We ran DFT (r2SCAN) on BaAu2(SO4)4 (space group C2/m) and found that its zz component of the Ba electric-field-gradient tensor in its principal axis system is -3.05 ×10²¹ V/m², its ηQ(Ba) is 0.22, its magnitude of e²qQ/h at the Ba site is 17.4 MHz, its highest NQR transition frequency for Ba is 8.77 MHz, its zz component of the S electric-field-gradient tensor in its principal axis system is -4.80 ×10²¹ V/m² and its ηQ(S) is 0.78.

When rhombohedral GaPtBa2O6 (space group R-3m, rhombohedral) is calculated with DFT (r2SCAN), the zz component of the Ga electric-field-gradient tensor in its principal axis system is 0.29 ×10²¹ V/m², the ηQ(Ga) is 0.00, the magnitude of e²qQ/h at the Ga site is 1.19 MHz and the highest NQR transition frequency for Ga is 0.593 MHz.

When triclinic ordered Hg1.75Cd0.25H3 (space group P-1, triclinic) is calculated with DFT (r2SCAN), the zz component of the Cd electric-field-gradient tensor in its principal axis system is -3.69 ×10²¹ V/m² and the ηQ(Cd) is 0.96.

We ran DFT (r2SCAN) on Nb4CuGaC2 (space group P-6m2) and found that its zz component of the Cu electric-field-gradient tensor in its principal axis system is -5.88 ×10²¹ V/m², its ηQ(Cu) is 0.00, its magnitude of e²qQ/h at the Cu site is 31.3 MHz, its highest NQR transition frequency for Cu is 15.7 MHz, its zz component of the Ga electric-field-gradient tensor in its principal axis system is -14.2 ×10²¹ V/m² and its ηQ(Ga) is 0.00.

We ran r2SCAN+rVV10 on orthorhombic ordered CsK0.5Li0.5Te (space group Ibam, orthorhombic) and found that its zz component of the Cs electric-field-gradient tensor in its principal axis system is 5.69 ×10²¹ V/m², its ηQ(Cs) is 0.61, its magnitude of e²qQ/h at the Cs site is 0.472 MHz, its highest NQR transition frequency for Cs is 0.097 MHz, its zz component of the K electric-field-gradient tensor in its principal axis system is -2.15 ×10²¹ V/m² and its ηQ(K) is 0.45.

When triclinic C7H14Cl2N4O2Zn (space group P-1, triclinic) is calculated with r2SCAN+rVV10, the zz component of the Zn electric-field-gradient tensor in its principal axis system is -5.56 ×10²¹ V/m², the ηQ(Zn) is 0.63, the magnitude of e²qQ/h at the Zn site is 16.4 MHz and the highest NQR transition frequency for Zn is 4.62 MHz.

When LiTlUSe3 (space group Cmcm) is calculated with r2SCAN+rVV10, the zz component of the Li electric-field-gradient tensor in its principal axis system is -0.062 ×10²¹ V/m², the ηQ(Li) is 0.55, the magnitude of e²qQ/h at the Li site is 0.060 MHz, the highest NQR transition frequency for Li is 0.032 MHz, the zz component of the Tl electric-field-gradient tensor in its principal axis system is 4.23 ×10²¹ V/m² and the ηQ(Tl) is 0.37.

When BaAgS5 (space group C2/c) is calculated with r2SCAN+rVV10, the zz component of the Ag electric-field-gradient tensor in its principal axis system is -19.0 ×10²¹ V/m², the ηQ(Ag) is 0.20, the zz component of the Ba electric-field-gradient tensor in its principal axis system is -4.50 ×10²¹ V/m², the ηQ(Ba) is 0.96, the magnitude of e²qQ/h at the Ba site is 25.7 MHz and the highest NQR transition frequency for Ba is 14.7 MHz.

We ran r2SCAN+U on orthorhombic MnPbNaO4 (space group Imma, orthorhombic) and found that its zz component of the Mn electric-field-gradient tensor in its principal axis system is 2.90 ×10²¹ V/m², its ηQ(Mn) is 0.78, its magnitude of e²qQ/h at the Mn site is 23.2 MHz and its highest NQR transition frequency for Mn is 6.36 MHz.

We ran r2SCAN+U on tetragonal TiAm2O4 (space group I4/mmm, tetragonal) and found that its zz component of the Ti electric-field-gradient tensor in its principal axis system is 1.66 ×10²¹ V/m², its ηQ(Ti) is 0.00, its magnitude of e²qQ/h at the Ti site is 9.93 MHz and its highest NQR transition frequency for Ti is 2.13 MHz.

We ran r2SCAN+rVV10 on cubic RhAgCs2Br6 (space group Fm-3m, cubic) and found that its zz component of the Cs electric-field-gradient tensor in its principal axis system is 0.00 ×10²¹ V/m², its zz component of the Ag electric-field-gradient tensor in its principal axis system is 0.00 ×10²¹ V/m², its zz component of the Rh electric-field-gradient tensor in its principal axis system is 0.00 ×10²¹ V/m², its zz component of the Br electric-field-gradient tensor in its principal axis system is 46.3 ×10²¹ V/m², its ηQ(Br) is 0.00 and its magnitude of e²qQ/h at the Br site is 345 MHz.

We ran r2SCAN+rVV10 on cubic ordered Hg0.25Cd0.75S (space group P-43m, cubic) and found that its zz component of the Hg electric-field-gradient tensor in its principal axis system is 0.00 ×10²¹ V/m², its zz component of the Cd electric-field-gradient tensor in its principal axis system is -0.43 ×10²¹ V/m², its ηQ(Cd) is 0.00, its zz component of the S electric-field-gradient tensor in its principal axis system is 2.56 ×10²¹ V/m², its ηQ(S) is 0.00 and its magnitude of e²qQ/h at the S site is 4.29 MHz.

We ran r2SCAN+rVV10 on Sr4SbAs2 (space group I-42d) and found that its zz component of the Sr electric-field-gradient tensor in its principal axis system is -2.68 ×10²¹ V/m², its ηQ(Sr) is 0.72, its magnitude of e²qQ/h at the Sr site is 19.8 MHz, its highest NQR transition frequency for Sr is 3.15 MHz, its zz component of the Sb electric-field-gradient tensor in its principal axis system is 4.98 ×10²¹ V/m² and its ηQ(Sb) is 0.00.

We ran r2SCAN+rVV10 on RbAgCl2 (space group Cmcm) and found that its zz component of the Rb electric-field-gradient tensor in its principal axis system is 1.84 ×10²¹ V/m², its ηQ(Rb) is 0.92, its magnitude of e²qQ/h at the Rb site is 5.93 MHz, its highest NQR transition frequency for Rb is 3.36 MHz, its zz component of the Ag electric-field-gradient tensor in its principal axis system is 4.94 ×10²¹ V/m² and its ηQ(Ag) is 0.42.

We ran DFT (r2SCAN) on orthorhombic MoVAlO7 (space group Pnma, orthorhombic) and found that its zz component of the Al electric-field-gradient tensor in its principal axis system is 0.31 ×10²¹ V/m², its ηQ(Al) is 0.96, its magnitude of e²qQ/h at the Al site is 1.09 MHz, its highest NQR transition frequency for Al is 0.291 MHz, its zz component of the V electric-field-gradient tensor in its principal axis system is 3.50 ×10²¹ V/m² and its ηQ(V) is 0.83.

We ran r2SCAN+U on trigonal NiGeSbO6 (space group P-31c, trigonal) and found that its zz component of the O electric-field-gradient tensor in its principal axis system is -10.1 ×10²¹ V/m², its ηQ(O) is 0.41, its magnitude of e²qQ/h at the O site is 6.25 MHz and its highest NQR transition frequency for O is 1.82 MHz.